1. a-As39Se42S19: r²SCAN+rVV10 (remark: a learned potential made the glass) phonon heat capacity Cv(100 K) in the harmonic approximation 0.239 kJ/(kg K), phonon heat capacity Cv(150 K) in the harmonic approximation 0.290 kJ/(kg K), phonon heat capacity Cv(200 K) in the harmonic approximation 0.317 kJ/(kg K), phonon heat capacity Cv(250 K) in the harmonic approximation 0.332 kJ/(kg K), phonon heat capacity Cv(300 K) in the harmonic approximation 0.341 kJ/(kg K), phonon heat capacity Cv(400 K) in the harmonic approximation 0.351 kJ/(kg K)
2. a-In20Ga20O60 (at.%): r²SCAN+rVV10 (remark: a learned potential made the glass) phonon heat capacity Cv(100 K) in the harmonic approximation 0.182 kJ/(kg K), phonon heat capacity Cv(150 K) in the harmonic approximation 0.265 kJ/(kg K), phonon heat capacity Cv(200 K) in the harmonic approximation 0.329 kJ/(kg K), phonon heat capacity Cv(250 K) in the harmonic approximation 0.376 kJ/(kg K), phonon heat capacity Cv(300 K) in the harmonic approximation 0.411 kJ/(kg K), phonon heat capacity Cv(400 K) in the harmonic approximation 0.456 kJ/(kg K)
3. a-(Nb2O5)0.73(Bi2O3)0.27: r²SCAN+rVV10 (remark: a learned potential made the glass) phonon heat capacity Cv(500 K) in the harmonic approximation 0.450 kJ/(kg K), phonon heat capacity Cv(600 K) in the harmonic approximation 0.464 kJ/(kg K)
4. a-Ge44Sb21Se12S23: r²SCAN+rVV10 (remark: a learned potential made the glass) phonon heat capacity Cv(100 K) in the harmonic approximation 0.219 kJ/(kg K), phonon heat capacity Cv(150 K) in the harmonic approximation 0.268 kJ/(kg K), phonon heat capacity Cv(200 K) in the harmonic approximation 0.293 kJ/(kg K), phonon heat capacity Cv(250 K) in the harmonic approximation 0.306 kJ/(kg K), phonon heat capacity Cv(300 K) in the harmonic approximation 0.314 kJ/(kg K), phonon heat capacity Cv(400 K) in the harmonic approximation 0.323 kJ/(kg K)